DFT results

Al0.6875Ga0.3125N–Al0.4375Ga0.5625N heterointerface, strained to GaN (0001) by HSE06 + SOC (remark: this method failed a lab check: barrier for holes) -> valence band offset of the first layer with respect to the second layer -0.127 eV
cubic inverse perovskite Ca3SiO by r2SCAN -> elastic shear modulus 56.2 GPa, Young's modulus (Y) 131 GPa, Poisson's ratio ν 0.17, density ρ 2.64 g cm⁻³, modulus of hydrostatic compression 66.1 GPa, universal anisotropy index A^U 0.01